Computed values

L12 NbRh3(111) surface, terminated by NbRh3 over NbRh3 by DFT (r2SCAN) => directionally averaged tensile surface stress 1.8 N/m
Ge2Sn4SiC in No. 38, -0.8% uniaxial strain along [100] by WC => average DOS within approximately ±0.2 eV of the Fermi level 0.193 states/eV per atom
chalcopyrite MgSiN2 in I-42d by hybrid DFT (HSE06) => volume 10.5 Å³ per atom
cubic GaN(100)/TiO2(100) [P4_2/mnm] by r²SCAN+rVV10 => work of interfacial separation 3.26 J/m2, closest atomic contact across the interface 1.80 Å, interfacial dipole shift 1.08 eV
Ba2UO4 in No. 55 by r²SCAN+U shifted to the HSE06 gap => theoretical optical absorption onset relative to E_g 0.15 eV, direct absorption edge (α = 10 μm⁻¹) 3.09 eV, direct absorption coefficient at 589 nm 1.9 per μm, theoretical maximum power conversion efficiency of a 0.5 μm thick solar cell from direct absorption 21.4 %
AgBi2Se3Cl in No. 11 by r²SCAN+rVV10 => vibrational Helmholtz free energy at 50 K 18 meV per atom, vibrational Helmholtz free energy at 100 K 10 meV per atom, vibrational Helmholtz free energy at 200 K -20 meV per atom, vibrational Helmholtz free energy at 298 K -62 meV per atom, vibrational Helmholtz free energy at 600 K -235 meV per atom, vibrational Helmholtz free energy at 1000 K -523 meV per atom
In4NP2As in No. 115 by LAK => theoretical energy band gap 0.25 eV
SnGeO3 in R-3, electrons by HSE06 with spin–orbit coupling => peak τ-scaled power factor σS²/τ at 300 K 19 ×10¹⁰ W/(m K² s), peak τ-scaled power factor σS²/τ at 600 K 38 ×10¹⁰ W/(m K² s), peak τ-scaled power factor σS²/τ at 900 K 55 ×10¹⁰ W/(m K² s)